According to r²SCAN+rVV10, calcium telluride (100) (Fm-3m) on a lead selenide (100) (Fm-3m) substrate has a separation work of 0.83 J/m^2 and a minimum atom–atom distance between film and substrate of 3.00 Å. According to r²SCAN+rVV10 and r²SCAN, ordered Bi$_{2}$Te$_{1.5}$Se$_{1.5}$ (R3m, no. 160) has an elastic stiffness C11 of 78.4 GPa, an elastic stiffness C12 of 21.2 GPa, an elastic stiffness C13 of 18.7 GPa, an elastic stiffness C33 of 33.6 GPa, an elastic stiffness C44 of 17.1 GPa and an elastic stiffness C14 of 8.9 GPa. According to PBEsol+U, Pd$_{2}$OF$_{3}$ (Pm, no. 6) has an elastic stiffness C44 of 28.5 GPa, an elastic stiffness C55 of 75.2 GPa, an elastic stiffness C66 of 16.9 GPa, an elastic stiffness C15 of -9.6 GPa, an elastic stiffness C25 of -2.9 GPa and an elastic stiffness C35 of 1.3 GPa. At the r²SCAN level, intermetallic Sc$_{3}$NiGa$_{3}$ (C2/m, no. 12) shows a volume-normalised absorption cross-section of a small spherical particle in water over 400–700 nm of 20 μm²/μm³ and a volume-normalised absorption cross-section of a small spherical particle in water over 700–1350 nm of 5.9 μm²/μm³. According to r²SCAN+U, Co$_{2}$SiP$_{4}$O$_{14}$ (C2/c, no. 15) has a density of states effective mass for electrons of 31 m_e, a conduction band effective density of states N$_{c}$ at 300 K of 4.4e+21 cm^-3, a spacing of the two lowest conduction bands in the spin channel of the CBM of 0.01 eV, a hole effective mass m$_{h}$* of 10 m_e, a hole density-of-states effective mass of 9.4 m_e and an effective density of states in the valence band at 300 K of 7.3e+20 cm^-3. According to r²SCAN+rVV10, intermetallic Cs$_{2}$YbMgBi$_{2}$ (P-4m2, no. 115) has a volume of 40.5 Å^3/atom. According to r²SCAN, Sr3CaBi2O9 (P-1) has an average volume of strontium atoms by Bader partitioning of 17.2 Å^3, an average volume of calcium atoms by Bader partitioning of 11.1 Å^3, an average volume of bismuth atoms by Bader partitioning of 12.6 Å^3 and an average volume of oxygen atoms by Bader partitioning of 15.0 Å^3. According to r²SCAN+rVV10, AuLa$_{4}$AsS$_{2}$ (P2/m, no. 10) has an elastic stiffness C44 of 45.2 GPa, an elastic stiffness C55 of 40.0 GPa, an elastic stiffness C66 of 34.3 GPa, an elastic stiffness C15 of -14.2 GPa, an elastic stiffness C25 of 12.7 GPa and an elastic stiffness C35 of -1.0 GPa.